Formula & Symmetry & Theory & Result & measured \\
\hline
triclinic C16H12N6S4Zn & P-1 & r2SCAN+rVV10 & energy above hull 187 meV/atom; cohesive energy 5.01 eV/atom; density 1.70 g/cm³ & - \\
orthorhombic Ba1 O9 Ti4 & Pmmn & r²SCAN & energy above hull 9 meV/atom; cohesive energy 6.68 eV/atom; density 4.50 g/cm³ & density = 4.522 g/cm³ (orthorhombic, calculated from X-ray cell) \\
monoclinic K2HAsO4·6H2O & Cc & r²SCAN & energy above hull 0.0 meV/atom; cohesive energy 3.69 eV/atom; density 2.00 g/cm³ & - \\
monoclinic I6 Mg1 Pa1 & C2/m & r2SCAN+rVV10 & energy above hull 33 meV/atom; cohesive energy 3.30 eV/atom; density 5.21 g/cm³; formation energy with spin-orbit coupling -1.112 eV/atom & - \\
K2ICl & R-3m & r2SCAN+rVV10 & energy above hull 18 meV/atom; cohesive energy 3.13 eV/atom; density 2.76 g/cm³; formation energy with spin-orbit coupling -1.965 eV/atom & - \\
rhombohedral Ir1 O6 Sr4 & R-3c & r²SCAN & energy above hull 0.0 meV/atom; cohesive energy 5.35 eV/atom; density 6.51 g/cm³; formation energy with spin-orbit coupling -2.514 eV/atom & - \\
CH4N2S & Pmc21 & r2SCAN+rVV10 & energy above hull 19 meV/atom; cohesive energy 3.97 eV/atom; density 1.51 g/cm³ & - \\
monoclinic Na2 Se2 Te1 Zr1 & C2/m & r2SCAN+rVV10 & energy above hull 16 meV/atom; cohesive energy 4.08 eV/atom; density 4.53 g/cm³; formation energy with spin-orbit coupling -1.386 eV/atom & - \\
monoclinic K1 S1 Sb1 Se1 & C2 & r2SCAN+rVV10 & energy above hull 10 meV/atom; cohesive energy 3.21 eV/atom; density 3.70 g/cm³; formation energy with spin-orbit coupling -0.827 eV/atom & - \\
rhombohedral I6 Na1 Sc1 Tl2 & R3 & r2SCAN+rVV10 & energy above hull 36 meV/atom; cohesive energy 3.00 eV/atom; density 5.25 g/cm³; formation energy with spin-orbit coupling -1.079 eV/atom & - \\
Pb2OClF & Cmme & r²SCAN & energy above hull 0.0 meV/atom; cohesive energy 3.90 eV/atom; density 7.65 g/cm³; formation energy with spin-orbit coupling -1.652 eV/atom & - \\
rhombohedral Ag3 Bi3 Se8 Zr1 & R-3m & r2SCAN+rVV10 & energy above hull 25 meV/atom; cohesive energy 3.54 eV/atom; density 7.26 g/cm³; formation energy with spin-orbit coupling -0.503 eV/atom & - \\
trigonal Ac1 Fe1 O6 Sb1 & P-31c & r2SCAN+U & energy above hull 37 meV/atom; density 6.56 g/cm³; formation energy with spin-orbit coupling -2.226 eV/atom & - \\
orthorhombic Cl2 F1 Rb3 & Immm & r2SCAN+rVV10 & energy above hull 49 meV/atom; cohesive energy 3.44 eV/atom; density 3.16 g/cm³ & - \\
trigonal Cl9 Cs1 W3 & P-3 & r2SCAN+U+rVV10 & energy above hull 134 meV/atom; density 5.13 g/cm³ & - \\
monoclinic At3 Y2 & C2/m & r2SCAN+rVV10 & energy above hull 18 meV/atom; density 6.51 g/cm³; formation energy with spin-orbit coupling -0.954 eV/atom & - \\
KLaS4 & P4/nbm & r2SCAN+rVV10 & energy above hull 18 meV/atom; cohesive energy 4.40 eV/atom; density 3.42 g/cm³ & - \\
orthorhombic Cs1 I5 Ra2 & Immm & r2SCAN+rVV10 & energy above hull 65 meV/atom; cohesive energy 3.36 eV/atom; density 4.97 g/cm³; formation energy with spin-orbit coupling -1.918 eV/atom & - \\
orthorhombic Cu5 S4 Y1 & Immm & r²SCAN & energy above hull 95 meV/atom; cohesive energy 4.22 eV/atom; density 5.41 g/cm³ & - \\
monoclinic Ca2 O6 Ta1 W1 & P21/c & r2SCAN+U & energy above hull 65 meV/atom; density 7.32 g/cm³ & - \\
Gd2ReO5 & I4/m & r²SCAN & energy above hull 7 meV/atom; cohesive energy 6.74 eV/atom; density 8.89 g/cm³; formation energy with spin-orbit coupling -3.002 eV/atom & - \\
orthorhombic At1 Hf1 N1 & Pmmn & r2SCAN+rVV10 & energy above hull 0.0 meV/atom; density 9.00 g/cm³; formation energy with spin-orbit coupling -1.474 eV/atom & - \\
Y2AmF8 & C2/m & r²SCAN & energy above hull 13 meV/atom; cohesive energy 5.88 eV/atom; density 6.44 g/cm³; formation energy with spin-orbit coupling -4.254 eV/atom & - \\
cubic Al1 F6 Pu1 & Fm-3m & r2SCAN+U & energy above hull 94 meV/atom; density 4.63 g/cm³ & - \\